Na<sub>2</sub>CaPbCl<sub>8</sub> (sodium calcium lead chloride) (space group P2/m); r2SCAN+rVV10; E<sub>hull</sub>: 67 meV per atom; atomization energy per atom: 3.26 eV atom⁻¹; density: 2.99 g/cm^3; formation energy with SOC: -1.732 eV atom⁻¹
AlB2-type manganese diboride, shear strain of +3.38% between the [0001] and [11-20] directions; HSE06; density of electronic states g(E) within roughly 0.4 eV on either side of the Fermi level: 0.086 states/eV per atom; highest phonon frequency at q = 0 for the cell used in the calculation: 926.1 cm^-1; E<sub>strained</sub> − E<sub>unstrained</sub>: 3.346 meV per atom; σ<sub>shear</sub>: 3.854 GPa
TlAlGeSiO<sub>6</sub> (space group I4<sub>1</sub>/a), (1 1 2) facet; r2SCAN; surface energy γ: 1.21 J/m²
Ca<sub>2</sub>InGaTe<sub>5</sub> (calcium indium gallium telluride) (space group Cmc2<sub>1</sub>); r2SCAN+rVV10; magnitude of C<sub>Q</sub>(Ga): 7.84 MHz; highest-frequency Ga NQR line: 4.19 MHz
intermetallic TiFeIr<sub>2</sub> (space group P4/mmm); HSE06; calculated VBM–CBM gap: 0.00 eV
C6H10O3N2·H2O (space group P1); r2SCAN+rVV10; average Bader volume per C atom: 6.7 Å3; average Bader volume per H atom: 4.4 Å3; average Bader volume per O atom: 16.8 Å3; average Bader volume per N atom: 13.1 Å3
intermetallic BaAuSn<sub>3</sub> (space group I4mm); r2SCAN; density of electronic states g(E) within roughly 0.2 eV on either side of the Fermi level: 0.243 states/eV per atom
Pb2O3 (space group Pmn21); r2SCAN; average Bader volume per Pb atom: 17.3 Å3; average Bader volume per O atom: 12.9 Å3
Ba6Ag5Au (space group Cmmm); r2SCAN; plasma energy ħω_p: 4.38 eV; rms electron group velocity at E<sub>F</sub>: 5.20 ×10⁵ m/s; ρ<sub>0</sub> × λ: 14.1 ×10⁻¹⁶ Ω m²; lowest plasma frequency ω<sub>p</sub>: 4.30 eV; largest intraband plasma frequency: 4.47 eV; figure of merit ρλ along the optimal transport axis: 13.6 ×10⁻¹⁶ Ω m²
lithium hexafluoromanganate(IV) (space group P-3m1); r2SCAN+U shifted to the HSE06 gap; long-wavelength index of refraction: 1.61; electronic part of the relative permittivity (ε<sub>el</sub>): 2.59; refractive index at 589 nm: 1.64; long-wavelength birefringence: 0.027; Δn at 589 nm: 0.029; Abbe coefficient: 35
hexagonal BN (0001) deposited on trigonal Tm<sub>2</sub>O<sub>2</sub>S (0001); r2SCAN+rVV10; ideal work of separation: 0.39 J/m²; shortest nearest-neighbor distance across the interface: 2.97 Å; interface dipole barrier: -0.31 eV
α-manganese(II) molybdate; MGGAC (remark: not the ground state); largest single-site spin moment (m<sub>max</sub>): 4.512 Bohr magnetons
MgZr<sub>3</sub>O (magnesium zirconium oxide) (space group Pm-3m), neutral V<sub>Mg</sub> defect, 35-site supercell, all Δμ = 0 relative to the elemental phases; BEEF-vdW; defect formation energy: 2.50 eV
Ti<sub>2</sub>SbP (space group P6<sub>3</sub>/mmc); r2SCAN; width of the hyperbolic energy window: 0.00 eV; C* value in CIELAB colour space: 7; CIELAB lightness: 72; CIELAB a*: 4; b* component in CIE L*a*b* color space: -6; smallest principal plasma frequency ħω_p: 2.31 eV
AsOF (space group Cc); r2SCAN+rVV10; E<sub>hull</sub>: 0.0 meV per atom; atomization energy per atom: 4.01 eV atom⁻¹; density: 3.84 g/cm^3
zircon-type hafnium(IV) silicate, (Y<sub>Hf</sub>–P<sub>Si</sub>) defect complex; r2SCAN; metastable ε(0/1-) − E<sub>v</sub>: 5.94 eV; metastable ε(1-/2-) − E<sub>v</sub>: 4.28 eV
Zr<sub>2</sub>Ti<sub>5</sub>N<sub>7</sub> (zirconium titanium nitride) (space group I4/mmm); WC; density of electronic states g(E) within roughly 0.4 eV on either side of the Fermi level: 0.408 states/eV per atom
ReFeNi (space group P3m1); r2SCAN (remark: not the ground state); magnetic moment per atom: 1.17 μB/atom
Li<sub>5</sub>RhO<sub>4</sub> (lithium rhodium oxide) (space group P2/m); r2SCAN; energy separation between the two highest valence bands: 0.36 eV
Cu<sub>2</sub>GaAlSe<sub>2</sub>S<sub>2</sub> (space group C2); HSE06; electronic part of the relative permittivity (ε<sub>el</sub>): 6.46; refractive index: 2.54; birefringence Δn: 0.012; sub-bandgap reflectance: 0.190; high-frequency polarizability α<sub>∞</sub>: 24.7 Å³ per formula unit
intermetallic ThCo (space group Cmcm); r2SCAN; energy below which phonons contribute half of the electrical resistivity at 77 K: 8.8 meV
cubic Ir<sub>3</sub>Ge<sub>7</sub> (110) deposited on tetragonal InGaSb<sub>2</sub> (100) [zincblende (110)]; r2SCAN+rVV10 (remark: this method failed a lab check: work of separation); ideal work of separation: 1.33 J/m²
CaDy<sub>2</sub>Ta<sub>2</sub>WN<sub>6</sub> (space group Cmcm), temperature: 300, mass of: Ca, mass: 173.0; Boltzmann equation in r2SCAN, with Ca's mass set to 173; relative coherence contribution to the lattice thermal conductivity at 300 K (BTE, r2SCAN, one element's mass changed): 0.88 %; 4-phonon to total scattering rate ratio τ<sub>4ph</sub>⁻¹/τ<sub>tot</sub>⁻¹ for heat-carrying modes with one element's mass rescaled (phonon BTE, r2SCAN, 300 K): 5.4 %; phonon MFP at 50% κ<sub>L</sub> accumulation at 300 K from the r2SCAN BTE with the atomic mass of one element modified: 90.9 nm; κ<sub>ph</sub>,a (300 K, r2SCAN BTE, modified mass for one atomic species): 37.01 W m-1 K-1; phonon thermal conductivity along the b axis at T = 300 K from r²SCAN Boltzmann transport calculations with the mass of one atomic species modified: 38.93 W m-1 K-1; κ<sub>ph</sub> ∥ c (300 K, phonon BTE, DFT-r2SCAN, modified mass for one element): 25.34 W m-1 K-1
IrSb<sub>2</sub> (iridium antimonide) (space group P2<sub>1</sub>/c), calculated at 600 K; r2SCAN; a-axis lattice thermal conductivity of a single 100 nm grain: 5.0 W m-1 K-1; phonon thermal conductivity in the b direction inside one 100 nm grain: 5.8 W m-1 K-1; intragranular κ<sub>lat</sub> along the c axis (grain size 100 nm): 5.5 W m-1 K-1
intermetallic Ti<sub>2</sub>VAg (space group P4/mmm); r2SCAN; Ti-3d N(E<sub>F</sub>) per eV per Ti atom: 0.73; V-3d N(E<sub>F</sub>) per eV per V atom: 0.66; Ag-4d N(E<sub>F</sub>) per eV per Ag atom: 0.062
Ge<sub>3</sub>Si (space group P-4m2); r2SCAN; calculated lowest direct band-gap energy E<sub>dir</sub>: 0.881 eV
TiFe<sub>4</sub>Si<sub>3</sub> (titanium iron silicide) (space group P4/mmm), free holes; HSE06 + SOC; Seebeck coefficient α for a doping density of 1e+18/cm³ at 900 K: 604 μV K⁻¹; Seebeck coefficient α for a doping density of 1e+19/cm³ at 900 K: 468 μV K⁻¹; Seebeck coefficient α for a doping density of 1e+20/cm³ at 900 K: 276 μV K⁻¹
CsYVS<sub>4</sub> (cesium yttrium vanadium sulfide) (space group P2<sub>1</sub>/m); r2SCAN+rVV10; onset of opposite-spin states below the top of the valence band: 1.58 eV; E<sub>CBM</sub>(opposite spin) − E<sub>CBM</sub>: 0.61 eV
Sc4GeTe3 (space group Pm-3m); r2SCAN+rVV10; B<sub>0</sub>: 74 GPa
Bi2CoSbO8 (space group Cmmm); r2SCAN+U; DOS at E<sub>F</sub> with SOC: 0.13 per eV per atom
indium sesquiselenide (space group Imm2); r2SCAN+rVV10; √⟨u²⟩ per Cartesian component for In at 298 K: 0.128 Å; √⟨u²⟩ per Cartesian component for Se at 298 K: 0.134 Å
intermetallic SrAu<sub>2</sub>Zn<sub>3</sub> (space group P6/mmm); r2SCAN; V<sub>zz</sub>(Sr): 7.09 ×10²¹ V/m²; EFG asymmetry parameter η at the Sr site: 0.00; magnitude of C<sub>Q</sub>(Sr): 52.3 MHz; highest-frequency Sr NQR line: 8.72 MHz; V<sub>zz</sub>(Zn): 5.99 ×10²¹ V/m²; EFG asymmetry parameter η at the Zn site: 0.61